Simulation summary

According to r2SCAN+rVV10, C₆H₂₁BN₃P in Cc has a C 2p electron count per atom (filled states) of 3.2, a centroid of the occupied C 2p PDOS (E_VBM = 0) of -5.30 eV, a H 1s electron count per atom (filled states) of 0.7, a centroid of the occupied H 1s PDOS (E_VBM = 0) of -4.86 eV, a B 2p electron count per atom (filled states) of 2.8 and a centroid of the occupied B 2p PDOS (E_VBM = 0) of -2.21 eV.
At the r2SCAN+U level, LiMnAsO4 in Pnma shows a Mn 3d electron count per atom (filled states) of 5.2, a centroid of the occupied Mn 3d PDOS (E_VBM = 0) of -2.05 eV, an As 4s electron count per atom (filled states) of 0.5, a centroid of the occupied As 4s PDOS (E_VBM = 0) of -9.46 eV, an As 4p electron count per atom (filled states) of 1.2 and a centroid of the occupied As 4p PDOS (E_VBM = 0) of -5.97 eV.
According to r2SCAN meta-GGA, B₄Cr₃Mn₃ in Amm2 has a Cr 3d electron count per atom (filled states) of 5.2, a band center ε_3d − EF of occupied Cr states of -2.72 eV, a Mn 3d electron count per atom (filled states) of 5.7, a band center ε_3d − EF of occupied Mn states of -2.67 eV, a B 2p electron count per atom (filled states) of 2.6 and a band center ε_2p − EF of occupied B states of -4.71 eV.
According to r2SCAN meta-GGA, IrPdRu in P3m1 has a Ru 4d electron count per atom (filled states) of 7.1, a band center ε_4d − EF of occupied Ru states of -3.38 eV, an Ir 5d electron count per atom (filled states) of 7.8, a band center ε_5d − EF of occupied Ir states of -3.66 eV, a Pd 4d electron count per atom (filled states) of 9.2 and a band center ε_4d − EF of occupied Pd states of -2.84 eV.
At the r2SCAN meta-GGA level, YCu6O8Br in Fm-3m shows an Y 4d electron count per atom (filled states) of 1.1, a band center ε_4d − EF of occupied Y states of -4.50 eV, a Cu 3d electron count per atom (filled states) of 9.2, a band center ε_3d − EF of occupied Cu states of -2.98 eV, a Br 4p electron count per atom (filled states) of 5.7 and a band center ε_4p − EF of occupied Br states of -2.35 eV.
At the r2SCAN meta-GGA level, YNi3CuAl in P2/m shows an Y 4d electron count per atom (filled states) of 2.2, a band center ε_4d − EF of occupied Y states of -2.71 eV, a Ni 3d electron count per atom (filled states) of 8.9, a band center ε_3d − EF of occupied Ni states of -1.87 eV, a Cu 3d electron count per atom (filled states) of 9.7 and a band center ε_3d − EF of occupied Cu states of -3.45 eV.
According to r2SCAN meta-GGA, Y2Cu3Ga4Al in P-4m2 has a Ga 4p electron count per atom (filled states) of 2.5, a band center ε_4p − EF of occupied Ga states of -2.98 eV, an Al 3p electron count per atom (filled states) of 2.3 and a band center ε_3p − EF of occupied Al states of -3.83 eV.
At the r2SCAN meta-GGA level, ordered Mg₁.₅Zn₃.₅Cu in R-3m shows a Cu 3d electron count per atom (filled states) of 9.8, a band center ε_3d − EF of occupied Cu states of -3.39 eV, a Zn 3d electron count per atom (filled states) of 10 and a band center ε_3d − EF of occupied Zn states of -7.93 eV.
At the r2SCAN meta-GGA level, CrNi14Ga in P4/mmm shows a Ga 4p electron count per atom (filled states) of 2.7 and a band center ε_4p − EF of occupied Ga states of -4.48 eV.
At the r2SCAN+rVV10 level, C₁₂H₁₀Cl₂HgN₄O₂ in P2/c shows a Hg 5d electron count per atom (filled states) of 9.9, a centroid of the occupied Hg 5d PDOS (E_VBM = 0) of -5.28 eV, a C 2p electron count per atom (filled states) of 2.6, a centroid of the occupied C 2p PDOS (E_VBM = 0) of -5.06 eV, an O 2p electron count per atom (filled states) of 4.7 and a centroid of the occupied O 2p PDOS (E_VBM = 0) of -3.15 eV.
At the r2SCAN meta-GGA level, Pd8In2Se in Immm shows a Pd 4d electron count per atom (filled states) of 9.3, a band center ε_4d − EF of occupied Pd states of -2.71 eV, an In 5s electron count per atom (filled states) of 1.1, a band center ε_5s − EF of occupied In states of -6.24 eV, an In 5p electron count per atom (filled states) of 2.0 and a band center ε_5p − EF of occupied In states of -3.56 eV.
At the r2SCAN+U level, Bi5Cu2O12 in C2/m shows a Bi 6s electron count per atom (filled states) of 1.6, a band center ε_6s − EF of occupied Bi states of -8.72 eV, a Bi 6p electron count per atom (filled states) of 1.2, a band center ε_6p − EF of occupied Bi states of -4.29 eV, a Cu 3d electron count per atom (filled states) of 8.9 and a band center ε_3d − EF of occupied Cu states of -5.09 eV.